{"formula": "aluminum trifluoride (AlF₃)", "sg": "P4/nmm", "xc": "r²SCAN", "heat capacity at constant volume (50 K) [J/(mol K)]": 8.0, "heat capacity at constant volume (100 K) [J/(mol K)]": 26.8, "heat capacity at constant volume (200 K) [J/(mol K)]": 57.2, "heat capacity at constant volume (298 K) [J/(mol K)]": 74.0, "heat capacity at constant volume (600 K) [J/(mol K)]": 91.6, "heat capacity at constant volume (1000 K) [J/(mol K)]": 96.8, "experimental value": "AlF3 (α, R-3c): heat capacity = 74.85 J/(mol K) (298 K)"}